| Compound | Method | Result |
|---|---|---|
| orthorhombic NiGe(101) deposited on antifluorite Na2O(111) | r2SCAN+rVV10 | d_min (film–substrate) 1.86 Å; dipole potential step across the interface 3.18 eV |
| Fm-3m Co2FeGa(111) on P-3m1 BaMg2As2(0001) | r2SCAN+rVV10 | d_min (film–substrate) 2.41 Å; dipole potential step across the interface 1.11 eV |
| cubic C(100) deposited on hexagonal GaN(11-20) | r2SCAN+rVV10 | d_min (film–substrate) 1.28 Å |
| P6/mmm SrAg5(11-21) on Ia-3 Lu2O3(100) | r2SCAN+rVV10 | d_min (film–substrate) 2.31 Å; dipole potential step across the interface 1.42 eV |